Within r2SCAN meta-GGA, InY6P2Se3 (C2/m) is found to have a mean imaginary part of the interband dielectric function from 800 to 2500 nm of 15. HgMgSe2 (Pmn21) was studied in DD-r2SCANH with spin-orbit coupling, where its excess of the smallest direct bandgap over the fundamental bandgap at the DD-r2SCANH level equals 0.00 eV. Within r2SCAN meta-GGA, AlTi3N (130) (Cmcm) (Al-terminated, with 3 Ti beneath) is found to have a workfunction of 3.9 eV. La5CuZn4 (P4/mmm) was studied in r2SCAN meta-GGA, where its average Bader volume of La equals 25.4 Å3, its average Bader volume of Cu equals 25.5 Å3 and its average Bader volume of Zn equals 26.8 Å3. Within r2SCAN+rVV10, C12H14CoN4O4S2 (P-1) is found to have a total magnetic moment per atom of 0.1 μ_B/atom. Y6Si2SeS3 (C2/m) was studied in r2SCAN meta-GGA, where its interband imaginary permittivity ε″ at 0.5 eV equals 9.1, its interband imaginary permittivity ε″ at 0.75 eV equals 8.5, its interband imaginary permittivity ε″ at 1 eV equals 5.8, its interband imaginary permittivity ε″ at 1.25 eV equals 6.2, its interband imaginary permittivity ε″ at 1.5 eV equals 8.1 and its interband imaginary permittivity ε″ at 2 eV equals 8.1. SnIrTiLi (F-43m) (on the lattice of LiHfIrSn) was studied in mTASK (remark: doubtful), where its direction-averaged hole mass mh (harmonic mean) equals 0.714 m0. CaNi3Ge2 (P6/mmm) was studied in r2SCAN meta-GGA, where its plasma frequency equals 4.92 eV, its square root of the mean-square Fermi velocity equals 4.39 ×10⁵ m/s, its bulk resistivity × electron mean free path equals 10.3 ×10⁻¹⁶ Ω m², its ħω_p,min equals 3.79 eV, its maximum plasma frequency equals 6.61 eV and its product of bulk resistivity and mean free path (ρ0λ) along the optimal axis equals 6.74 ×10⁻¹⁶ Ω m². Within r2SCAN's bands fitted to HSE06's (with spin-orbit coupling), WHg3O4 (C2/c) (temperature: 600, bands: hse06, carriers: holes, doping: 19) is found to have a HSE06 band gap of the underlying bands, including spin–orbit coupling of 1.77 eV. Within LC-ωPBE, K3B6O10Br (R3m) (on the r2SCAN structure) is found to have a calculated minimum direct energy gap of 12.11 eV. Within r2SCAN+rVV10 shifted to the HSE06 gap, Np3K2CsS8 (Pc) is found to have a principal refractive index at 589 nm (40° from a) of 2.18, a RI at 589 nm (12° from the c axis) of 2.53 and a refractive index nb at 589 nm of 2.58. Within r2SCAN+rVV10, BiYCaSe4 (P2/m) is found to have an isochoric specific heat capacity (298 K) of 0.258 J/(g K).